| Formula | Symmetry | Method | Result |
|---|---|---|---|
| tetragonal Y₂MgIr₅B₂ | P4/mbm | r2SCAN | interband ε2 (3 eV) 13; interband ε2 (5 eV) 9.8 |
| cubic YRhP | P2₁3 | r2SCAN | interband ε2 (0.5 eV) 38; interband ε2 (0.75 eV) 39; interband ε2 (1 eV) 29; interband ε2 (1.25 eV) 18; interband ε2 (1.5 eV) 20; interband ε2 (2 eV) 19 |
| tetragonal WPt₁₄Cu | P4/mmm | r2SCAN | interband ε2 (0.5 eV) 161; interband ε2 (0.75 eV) 88; interband ε2 (1 eV) 74; interband ε2 (1.25 eV) 69; interband ε2 (1.5 eV) 53; interband ε2 (2 eV) 28 |
| orthorhombic Mo₄BeB₃ | Pmm2 | r2SCAN | interband ε2 (3 eV) 15; interband ε2 (5 eV) 17 |
| Ti3Nb2Rh | Cmmm | r2SCAN | interband ε2 (0.5 eV) 129; interband ε2 (0.75 eV) 64; interband ε2 (1 eV) 49; interband ε2 (1.25 eV) 41; interband ε2 (1.5 eV) 29; interband ε2 (2 eV) 27 |
| MgIr2Zn3Ge2 | P3m1 | r2SCAN | interband ε2 (0.5 eV) 15; interband ε2 (0.75 eV) 13; interband ε2 (1 eV) 7.9; interband ε2 (1.25 eV) 10; interband ε2 (1.5 eV) 13; interband ε2 (2 eV) 12 |
| monoclinic Nb₂Se₃ | C2/m | r²SCAN+rVV10 | interband ε2 (3 eV) 8.1; interband ε2 (5 eV) 10 |
| tetragonal Ca₂Pt₃ZnAl₄ | P4̄m2 | r2SCAN | interband ε2 (0.5 eV) 78; interband ε2 (0.75 eV) 50; interband ε2 (1 eV) 46; interband ε2 (1.25 eV) 37; interband ε2 (1.5 eV) 21; interband ε2 (2 eV) 14 |
| NiPtGa6 | C2/m | r2SCAN | interband ε2 (0.5 eV) 88; interband ε2 (0.75 eV) 61; interband ε2 (1 eV) 39; interband ε2 (1.25 eV) 36; interband ε2 (1.5 eV) 32; interband ε2 (2 eV) 20 |
| rhombohedral Sc₄Pd₂ZnGa | R3̄m | r2SCAN | interband ε2 (3 eV) 8.1; interband ε2 (5 eV) 11 |
| orthorhombic SmPtGe₂ | Immm | r2SCAN | interband ε2 (0.5 eV) 34; interband ε2 (0.75 eV) 32; interband ε2 (1 eV) 19; interband ε2 (1.25 eV) 17; interband ε2 (1.5 eV) 19; interband ε2 (2 eV) 18 |
| monoclinic AuTeSe | P2/c | r²SCAN+rVV10 | interband ε2 (0.5 eV) 44; interband ε2 (0.75 eV) 36; interband ε2 (1 eV) 38; interband ε2 (1.25 eV) 49; interband ε2 (1.5 eV) 42; interband ε2 (2 eV) 28 |
| trigonal Ti₈Si₂C₃N₃ | P3̄m1 | r2SCAN | interband ε2 (0.5 eV) 74; interband ε2 (0.75 eV) 53; interband ε2 (1 eV) 39; interband ε2 (1.25 eV) 32; interband ε2 (1.5 eV) 29; interband ε2 (2 eV) 24 |
| tetragonal Ti₈PtAu₃ | P4/mmm | r2SCAN | interband ε2 (0.5 eV) 48; interband ε2 (0.75 eV) 39; interband ε2 (1 eV) 33; interband ε2 (1.25 eV) 33; interband ε2 (1.5 eV) 37; interband ε2 (2 eV) 25 |
| orthorhombic CoRh₃ | Imm2 | r2SCAN | interband ε2 (0.5 eV) 161; interband ε2 (0.75 eV) 80; interband ε2 (1 eV) 63; interband ε2 (1.25 eV) 63; interband ε2 (1.5 eV) 54; interband ε2 (2 eV) 37 |
| monoclinic LaRuIn | C2/m | r2SCAN | interband ε2 (3 eV) 16; interband ε2 (5 eV) 7.7 |